1. Rb3BiSbCl9 (space group P3m1, #156): PBE unit cell volume (14 atoms) 488.3 Å³
2. Mn2Fe5Pd (space group Imm2, #44): PBEsol (remark: not the ground state) cell volume V (Z = 2) 172.0 Å³
3. Cs2SnCl3Br (space group I4mm): r²SCAN conventional cell volume 550.5 Å³, number of formula units Z 2, volume per atom 39.32 Å³
4. Na2Si3O7 (space group Cmc21): r²SCAN cell volume 660.5 Å³, number of formula units Z 4